DFT results

formula; symmetry; functional; ⟨V_Bader⟩(Pa) [Å3]; ⟨V_Bader⟩(Ge) [Å3]; ⟨V_Bader⟩(Mo) [Å3]; ⟨V_Bader⟩(O) [Å3]
GeMoO6Pa; No. 163; r²SCAN+U; 15.6; 6.2; 13.1; 12.2